Computed values

Zr2Hf2Ge3 (C2/m) | r2SCAN | mean distance from the Hf site to its 4 nearest neighbours 2.655 Å